* In<sub>3</sub>AlAs<sub>3</sub>P [R3m, rhombohedral]: DFT-PBEsol wavenumber of the lowest-lying optical phonon at the Brillouin zone centre (negative if imaginary) 36.57 1/cm, direction-averaged lattice contribution to the thermal conductivity at 300 K 15.31 W/(m K), lattice contribution to the thermal conductivity normal to the c axis at 300 K 17.75 W/(m K), directionally averaged lattice thermal conductivity at 300 K without isotope scattering 15.34 W/(m K)
* YFe<sub>2</sub>Co<sub>2</sub>B [Cmm2, orthorhombic]: DFT-r2SCAN NN Co–B separation 2.05 Å, NN Fe–B separation 2.10 Å, NN Fe–Co separation 2.42 Å, NN Y–Co separation 2.90 Å, NN Y–Fe separation 2.93 Å